Simulation summary

| Formula | Space group | Method | Result |
|---|---|---|---|
| hexagonal Ir₃Co₃Mo₂ | P6̄m2, no. 187 | r2SCAN meta-GGA | ρλ along the worst axis 16.9 ×10⁻¹⁶ Ω m²; spin polarisation of the current 0.0 % |
| orthorhombic In₆Ti₅Sc | Immm, no. 71 | r2SCAN meta-GGA | ρλ along the worst axis 51.3 ×10⁻¹⁶ Ω m² |
| HfNi15Sn4 | P4/mmm | r2SCAN meta-GGA | ρλ along the worst axis 42.9 ×10⁻¹⁶ Ω m² |
| tetragonal Cr₂SrP₂ | I4/mmm, no. 139 | r2SCAN meta-GGA | ρλ along the worst axis 70.2 ×10⁻¹⁶ Ω m² |
| hexagonal ZrP | - | r2SCAN meta-GGA | ρλ along the worst axis 35.6 ×10⁻¹⁶ Ω m² |
| hexagonal GaNbTi | P6₃/mmc, no. 194 | r2SCAN meta-GGA | ρλ along the worst axis 27.5 ×10⁻¹⁶ Ω m² |
| orthorhombic In₅Th₃ | Cmcm, no. 63 | r2SCAN meta-GGA | ρλ along the worst axis 36.5 ×10⁻¹⁶ Ω m² |
| hexagonal Ni₇Tm₃B₂ | P6₃/mmc, no. 194 | r2SCAN meta-GGA | ρλ along the worst axis 23.7 ×10⁻¹⁶ Ω m² |
| hexagonal AuBa₂Ge₃ | P6̄m2, no. 187 | r2SCAN meta-GGA | ρλ along the worst axis 63.3 ×10⁻¹⁶ Ω m² |
| InGa2SnS6 | C2/c | r2SCAN meta-GGA | ρλ along the worst axis 336 ×10⁻¹⁶ Ω m² |
| monoclinic TcAg₃I₂Cl₆ | C2/m, no. 12 | r²SCAN+rVV10 | ρλ along the worst axis 143 ×10⁻¹⁶ Ω m²; spin polarisation of the current 97 % |
| orthorhombic GaCr₅ | Cmmm, no. 65 | r2SCAN meta-GGA | ρλ along the worst axis 451 ×10⁻¹⁶ Ω m²; spin polarisation of the current 53 % |
| Y2Ni3IrAs4 | P-4m2 | r2SCAN meta-GGA | ρλ along the worst axis 37.0 ×10⁻¹⁶ Ω m² |
| orthorhombic Ru₅V₂As | Pbam, no. 55 | r2SCAN meta-GGA | ρλ along the worst axis 32.8 ×10⁻¹⁶ Ω m² |
| hexagonal In₃Au₂La₃ | P6̄2m, no. 189 | r2SCAN meta-GGA | ρλ along the worst axis 25.9 ×10⁻¹⁶ Ω m² |
| rhombohedral In₂YbP₂ | R3̄m, no. 166 | r2SCAN meta-GGA | ρλ along the worst axis 365 ×10⁻¹⁶ Ω m² |
| SrCa5Ag6 | P2/m | r2SCAN meta-GGA | ρλ along the worst axis 11.4 ×10⁻¹⁶ Ω m² |
| monoclinic Y₆AsTe₂Se₃ | C2/m, no. 12 | r²SCAN+rVV10 | ρλ along the worst axis 30.6 ×10⁻¹⁶ Ω m² |
| orthorhombic Au₄Mg | Imma, no. 74 | r2SCAN meta-GGA | ρλ along the worst axis 13.6 ×10⁻¹⁶ Ω m² |
| orthorhombic Al₄Ag₂La | Cmmm, no. 65 | r2SCAN meta-GGA | ρλ along the worst axis 29.7 ×10⁻¹⁶ Ω m² |
| tetragonal InAg₄Mg₃ | P4/mmm, no. 123 | r2SCAN meta-GGA | ρλ along the worst axis 12.2 ×10⁻¹⁶ Ω m² |
| rhombohedral InAg₂Ba | R3̄m, no. 166 | r2SCAN meta-GGA | ρλ along the worst axis 50.9 ×10⁻¹⁶ Ω m²; spin polarisation of the current -14 % |
| tetragonal Ir₂SmGe₂ | P4/nmm, no. 129 | r2SCAN meta-GGA | ρλ along the worst axis 45.6 ×10⁻¹⁶ Ω m² |
| orthorhombic Cu₈Rh₃Sr₃ | Immm, no. 71 | r2SCAN meta-GGA | ρλ along the worst axis 37.8 ×10⁻¹⁶ Ω m² |